First-principles data

| Formula | Space group | Method | Total magnetic moment per atom [μ_B/atom] |
|---|---|---|---|
| tetragonal Co₃Al₂ | P4/mmm | MGGAC | 0.52 |